Calculated properties

Ag5ScF8 [C2/m]
functional: PET-MAD-S 1.6 (machine-learned potential)
remark: without LO-TO splitting
highest phonon wavenumber at q = 0 (without LO–TO splitting): 482 cm-1

Sr8Mg3FeMo4O24 [C2/m]
functional: r²SCAN+U
energy above the convex hull: 3 meV atom⁻¹
crystallographic density Dx: 5.37 g cm⁻³